Simulation summary

compound	theory	remark	result
tetragonal TaTe<sub>4</sub> (100)/tetragonal BAsO<sub>4</sub> (100)	r2SCAN+rVV10 with HSE06 band edges	this method failed a lab check: a barrier's change between two metals on one substrate	electron barrier height 0.387 eV; hole barrier height 6.36 eV
β-Ga<sub>2</sub>O<sub>3</sub> (001) covered by WB	r2SCAN with HSE06 band edges	this method failed its lab check	electron barrier height 1.19 eV; hole barrier height 2.99 eV
amorphous Si0.8Ta0.2O2.1 on 4H-SiC	r2SCAN with hybrid band edges	a learned potential made the glass; this method failed a lab check: barrier for electrons	conduction band offset (CBO, the insulator relative to the semiconductor) 1.92 eV
tetragonal Mo<sub>2</sub>B (001)/cubic Ge (100)	r2SCAN+rVV10 with HSE06 band edges	this method failed a lab check: a barrier's change between two metals on one substrate	electron barrier height 0.563 eV; hole barrier height 0.107 eV
amorphous Hf<sub>0.6</sub>Al<sub>0.4</sub>O<sub>1.8</sub>/InP insulator-semiconductor interface	r2SCAN with hybrid band edges	a learned potential made the glass; this method failed its lab check	conduction band offset (CBO, the insulator relative to the semiconductor) 2.745 eV; valence band offset (VBO, hole barrier) 2.508 eV
Zn on AlGaAs2(110)	r2SCAN with HSE06 band edges	this method failed a lab check: a barrier's change between two contacts on one III–V crystal; this method failed a lab check: a barrier's change between two nitrides or other such compounds on Si or Ge	electron barrier height 1.05 eV; hole barrier height 0.694 eV
AlP (001) covered by YIr<sub>2</sub>	r2SCAN with HSE06 band edges	this method failed its lab check	electron barrier height 0.53 eV; hole barrier height 1.73 eV
δ-NbN (100)/rhombohedral RbTbS<sub>2</sub> (10-14)	r2SCAN+rVV10 with HSE06 band edges	this method failed a lab check: a barrier's change between two metals on one substrate; 4f levels left out	electron barrier height 0.52 eV; hole barrier height 2.61 eV
CoSi2 on AlGaSb2(001)	r2SCAN with HSE06 band edges	this method failed a lab check: a barrier's change between two contacts on one III–V crystal; this method failed a lab check: a barrier's change between two nitrides or other such compounds on Si or Ge	electron barrier height 0.49 eV; hole barrier height 0.36 eV
antifluorite Ir<sub>2</sub>P (111)/hexagonal WSe<sub>2</sub> (0001)	r2SCAN+rVV10 with HSE06 band edges	this method failed a lab check: a barrier's change between two metals on one substrate	electron barrier height 0.69 eV; hole barrier height 0.72 eV
Fe (110)/HfO<sub>2</sub> (−111) (baddeleyite type) stack	r2SCAN+rVV10 with HSE06 band edges	-	electron barrier height 1.90 eV
P63/mmc Ta2GaC(0001) on R-3c GaF3(01-12)	r2SCAN+rVV10 with HSE06 band edges	this method failed a lab check: a barrier's change between two metals on one substrate	electron barrier height 1.16 eV; hole barrier height 6.60 eV
CsCl-type PrHg (100)/γ-Bi<sub>2</sub>MoO<sub>6</sub> (100)	r2SCAN+rVV10 with HSE06 band edges	this method failed a lab check: a barrier's change between two metals on one substrate; 4f levels left out	electron barrier height 0.151 eV; hole barrier height 2.89 eV
Si (110) covered by Nb<sub>5</sub>Te<sub>4</sub>	r2SCAN with HSE06 band edges	this method failed its lab check	electron barrier height 0.43 eV; hole barrier height 0.69 eV
Rh(111) on BN(110) (zinc blende structure)	r2SCAN+rVV10 with HSE06 band edges	-	electron barrier height 3.28 eV
Ru (0001)/In<sub>2</sub>O<sub>3</sub> (0001) (corundum type) stack	r2SCAN+rVV10 with HSE06 band edges	-	electron barrier height -0.09 eV
cubic RuAl (111)/hexagonal Na<sub>3</sub>As (0001)	r2SCAN+rVV10 with HSE06 band edges	this method failed a lab check: a barrier's change between two metals on one substrate	electron barrier height -0.45 eV; hole barrier height 1.17 eV
cubic LaH<sub>2</sub> (111)/hexagonal MoTe<sub>2</sub> (0001)	r2SCAN+rVV10 with HSE06 band edges	this method failed a lab check: a barrier's change between two metals on one substrate	electron barrier height 0.534 eV; hole barrier height 0.674 eV
Cu (001)/trigonal boria-type B<sub>2</sub>O<sub>3</sub> (01−11) stack	r2SCAN+rVV10 with HSE06 band edges	-	electron barrier height 2.86 eV
tetragonal Hf<sub>3</sub>Ge<sub>2</sub> (110)/monoclinic AlGa<sub>3</sub>N<sub>4</sub> (010) [wurtzite (11-20)]	r2SCAN+rVV10 with HSE06 band edges	this method failed a lab check: a barrier's change between two metals on one substrate	electron barrier height 1.39 eV; hole barrier height 2.34 eV
Tl (0001)/zircon-type YPO<sub>4</sub> (100) stack	r2SCAN+rVV10 with HSE06 band edges	-	electron barrier height 3.04 eV
C49 ZrSi<sub>2</sub> (021)/rhombohedral CsGeI<sub>3</sub> (11-20)	r2SCAN+rVV10 with HSE06 band edges	this method failed a lab check: a barrier's change between two metals on one substrate	electron barrier height 0.718 eV; hole barrier height 0.350 eV
YIr on ZnS(110)	r2SCAN with HSE06 band edges	this method failed its lab check	electron barrier height 0.86 eV; hole barrier height 2.50 eV
P-6m2 MoP(10-10) on Pa-3 MgSe2(100)	r2SCAN+rVV10 with HSE06 band edges	this method failed a lab check: a barrier's change between two metals on one substrate	electron barrier height 1.33 eV; hole barrier height 1.33 eV